DFT results

## CuPt-ordered GaAlAs2
GGA-PBEsol results
unit-cell volume (hexagonal axes): 276.0 Å³
number of formula units Z: 3

## rhombohedral BaCa4 (R-3m)
r²SCAN results
unit-cell volume (hexagonal axes): 704.4 Å³
number of formula units Z: 3
volume per atom: 46.96 Å³

## monoclinic Al2PuBr8 (C2/c)
r²SCAN+rVV10 results
unit cell volume: 1468 Å³
number of formula units Z: 4

## orthorhombic Ta3NbMo3Pt (Pmmm)
MACE-MPA-0 (machine-learned potential) results
volume of the conventional unit cell: 134.9 Å³
number of formula units Z: 1
volume per atom: 16.86 Å³

## CdAl2Te4 (P-42m)
GGA-PBEsol results
volume of the unit cell: 222.0 Å³
number of atoms in the cell: 7
volume per atom: 31.72 Å³

## tetragonal Ta2V2WMo (P4mm)
HSE results
unit cell volume: 93.22 Å³
number of formula units Z: 1

## triclinic Mg4In2O6(O2) (P-1)
r²SCAN results
volume of the unit cell (Z = 1): 162.8 Å³

## monoclinic Nb2MoO6(SeO3)2 (C2)
HSE06+D3 results
conventional cell volume (Z = 2): 486.2 Å³
volume per atom: 14.30 Å³

## tetragonal Rb4Li2Gd3H11 (I4mm)
GGA-PBE results
unit-cell volume (Z = 2): 813.6 Å³
volume per atom: 20.34 Å³

## orthorhombic Sc2ZrNiCu2AlGa2 (Amm2)
PET-OMat-S (machine-learned potential) results
volume of the conventional unit cell: 293.7 Å³
number of formula units Z: 2

## trigonal Hf2Zr2Mn6InGa (P-3m1)
r²SCAN results
unit cell volume: 209.8 Å³
number of formula units Z: 1

## face-centered cubic wolfram
LAK results
unit cell volume (4 atoms): 67.24 Å³
volume per atom: 16.81 Å³

## Ba24MnSn7O40 (I-4)
r²SCAN results
unit cell volume (144 atoms): 2727 Å³
volume per atom: 18.94 Å³

## cubic LiMgNiSi (F-43m)
r²SCAN results
unit cell volume: 202.1 Å³
number of atoms in the cell: 16

## MgHg4Se2Te3 (R3m)
PBE0 results
volume of the conventional unit cell (hexagonal axes): 976.1 Å³
number of formula units Z: 3

## rhombohedral SnCd3S2Se2 (R3m)
r²SCAN+rVV10 results
conventional cell volume (hexagonal axes): 534.9 Å³
number of formula units Z: 3

## BeCu2ZrS4 (P1)
HSE results
unit cell volume (Z = 2): 283.5 Å³
volume per atom: 17.72 Å³

## BiCuTiO4 (Cc)
r²SCAN+rVV10 results
unit cell volume: 1772 Å³
number of formula units Z: 20

## tetragonal CaMgPt2Al (I-4m2)
r²SCAN results
cell volume: 194.5 Å³
number of atoms in the cell: 10
volume per atom: 19.45 Å³

## YMgCo4 (F-43m)
r²SCAN results
conventional cell volume (Z = 4): 345.8 Å³

## rhombohedral KPaS2 (R-3m)
r²SCAN+rVV10 results
cell volume (hexagonal axes, 12 atoms): 308.0 Å³

## orthorhombic ZrRuFeSi (Imm2)
TM results
volume of the conventional unit cell: 110.2 Å³
number of atoms in the cell: 8

## cubic strontium difluoride (Fm-3m)
AM05 results
cell volume (Z = 4): 195.7 Å³

## trigonal PtRh2 (P-3m1)
GGA-PBEsol results
cell volume V: 42.08 Å³
number of formula units Z: 1
volume per atom: 14.03 Å³